Calculated properties

formula, space group, functional, remark, result
Mn₂VO₆, "P1, triclinic", r2SCAN+U, the magnetic order is undecided, magnetic moment 0.00 μB/formula unit
Mn3FeAl4, P4/mmm, HSE06, doubtful: it relaxed to a cell whose proportions differ from the given one's by over 8%, total magnetization 13.51 μB per formula unit
LiW2CN2, P63/mmc, PBE, -, total magnetic moment 0.00 μB per formula unit
Mn₃Co₄Al, "Im3̄m, cubic", r2SCAN, -, magnetic moment 12.09 μB per formula unit